DFT results

W₂SeTe₃ (space group P3m1) by rev-vdW-DF2 → volume of the unit cell 150.3 Å³, number of formula units Z 1
NbLi₃SeTe₃ (space group R3m) by r²SCAN → volume of the unit cell (hexagonal axes, 24 atoms) 842.7 Å³, volume per atom 35.11 Å³
TiNi₂Si (space group P6₃/mmc) by r²SCAN → volume of the unit cell 98.80 Å³, number of atoms in the cell 8
L21 GaFe₂Cr by r2SCAN-L → volume of the unit cell 180.4 Å³, number of atoms in the cell 16, volume per atom 11.28 Å³